First-principles data

| Compound | Space group | Case | Theory | Upper cut-off frequency enclosing 50% of the integrated spectral thermal conductivity κ(ω) for 100 nm grains [cm-1] | Upper cut-off frequency enclosing 90% of the integrated spectral thermal conductivity κ(ω) for 100 nm grains [cm-1] |
|---|---|---|---|---|---|
| monoclinic GaS (gallium(II) sulfide) | C2/m, monoclinic | T/K = 600 | r2SCAN+rVV10 | 70 | 128 |
| monoclinic Cr<sub>2</sub>NiS<sub>4</sub> | C2/m, monoclinic | T/K = 600 | r2SCAN | 84 | 189 |
| AlCrS3 | Cmc21 | at 300 K | r2SCAN+rVV10 | 106 | 187 |
| Na2SnO3 | C2/c | at 600 K | r2SCAN | 83 | 237 |